According to r²SCAN, Au12AgPd5 (space group No. 12) has a worst-axis resistivity scaling figure of merit ρ_0 × λ of 11.6 ×10⁻¹⁶ Ω m².
At the r²SCAN level, Hf4N3 (space group No. 139) shows a worst-axis resistivity scaling figure of merit ρ_0 × λ of 14.5 ×10⁻¹⁶ Ω m².
At the r²SCAN level, PdCaSr2Ba (space group No. 123) shows a worst-axis resistivity scaling figure of merit ρ_0 × λ of 32.0 ×10⁻¹⁶ Ω m² and a current spin polarization of -36 %.
At the r²SCAN level, GaMgLa (space group No. 62) shows a worst-axis resistivity scaling figure of merit ρ_0 × λ of 83.1 ×10⁻¹⁶ Ω m².
According to r²SCAN, Pd2IrMg3Y3 (space group No. 189) has a worst-axis resistivity scaling figure of merit ρ_0 × λ of 34.3 ×10⁻¹⁶ Ω m².
At the r²SCAN level, Ni9MnSb2 (space group No. 123) shows a worst-axis resistivity scaling figure of merit ρ_0 × λ of 34.3 ×10⁻¹⁶ Ω m² and a current spin polarization of 54 %.
According to r²SCAN, hexagonal BaVS3 (space group P63/mmc) has a worst-axis resistivity scaling figure of merit ρ_0 × λ of 135 ×10⁻¹⁶ Ω m² and a current spin polarization of 95 %.
At the r2SCAN+rVV10 level, Sn2AuAs3 (space group No. 9) shows a worst-axis resistivity scaling figure of merit ρ_0 × λ of 255 ×10⁻¹⁶ Ω m².
At the r²SCAN level, Al9Pd4La11 (space group No. 65) shows a worst-axis resistivity scaling figure of merit ρ_0 × λ of 80.2 ×10⁻¹⁶ Ω m².
At the r2SCAN+rVV10 level, BaAs3 (space group No. 12) shows a worst-axis resistivity scaling figure of merit ρ_0 × λ of 803 ×10⁻¹⁶ Ω m².
According to r²SCAN, GaSr2Si (space group No. 11) has a worst-axis resistivity scaling figure of merit ρ_0 × λ of 87.7 ×10⁻¹⁶ Ω m².
According to r²SCAN, Al8Cr4Nd (space group No. 139) has a worst-axis resistivity scaling figure of merit ρ_0 × λ of 57.9 ×10⁻¹⁶ Ω m².